ZrTaN3 (space group Ibca), double counting: following, bands: pbesol, kelvin: 600 / PBEsol+DMFT at 600 K, paramagnetic / DMFT gap in the paramagnetic phase: 1.8 eV / long-time local moment from DMFT: 0.07 μB / instantaneous on-site magnetic moment m_inst (DMFT): 1.428 μB
VPt3 (space group Pm-3m), at 6 GPa / PBEsol+DMFT / largest long-lived d-shell local moment in the paramagnetic state: 1.270 μB / maximum equal-time d-shell moment: 2.177 μB / mass enhancement factor: 2.024
SnCuCa2 (space group No. 123) / DFT (r2SCAN) / ε′(633 nm): -4.7 / optical dielectric constant (imaginary part, 633 nm): 13
K2SBr2Cl4 (space group No. 87) / hybrid DFT (HSE06) / calculated energy gap: 2.27 eV
Al2NiO4 (space group No. 74), (001) face / DFT (r2SCAN) / specific surface energy: 1.74 J m-2
Mg2Ti3O8 (space group P63mc), neutral Ti vacancy, Ti-rich / DFT (r2SCAN) / E_f (unrelaxed): 16.56 eV / change in total magnetization: 2 μB
CaCO3 (space group Ama2) / DFT (r2SCAN) / r2SCAN band gap without spin-orbit coupling: 5.26 eV
ZnMgTe2 (space group No. 122), Li substitutional on Zn, growth conditions giving the lowest defect formation energy / r²SCAN+rVV10 with HSE06 band edges (remark: further charges may be stable) / formation energy with the Fermi level at midgap: -0.05 eV
α-Pt2Si(100) on cubic CrN(100) / r²SCAN+rVV10 / minimum atom–atom distance between film and substrate: 1.78 angstrom / interface dipole (ID): 1.28 eV
TaYN2 (space group No. 194) / DFT (r2SCAN) / calculated energy gap: 0.00 eV
AuCoP (space group No. 129) / hybrid DFT (HSE06) / calculated energy gap: 0.00 eV
NiBaCl6 (space group No. 166) / DFT-PBEsol / refractive index at a wavelength of 589 nm: 1.520 / refractive index at a wavelength of 193 nm: 2.182 / extinction coefficient k at 193 nm: 0.436
Ru2BaLiO8 (space group No. 12) / hybrid DFT (HSE06) / largest absolute integrated magnetization in any Ru atomic sphere: 0.61 μB / largest absolute integrated magnetization in any O atomic sphere: 0.13 μB
BaLa2FeS5 (space group I4/mcm), (102) surface, ending in La over S / DFT (r2SCAN) / direction-averaged surface stress (tensile positive): 0.2 N/m
CoNi4Cu2 (space group C2/m) / PBEsol+SOC / net spin moment: 0.52 Bohr magnetons per atom
NaCl-type KBr / r²SCAN+rVV10 shifted to the HSE06 gap / long-wavelength refractive index: 1.61 / ε∞: 2.59 / refractive index at a wavelength of 589 nm: 1.63 / Abbe's number: 39 / direct absorption onset at α = 1 μm⁻¹: 5.69 eV / calculated absorption onset relative to the band gap: 0.01 eV; vs measured: refractive index 1.56 (at 632 nm), electronic permittivity 2.36 (298 K)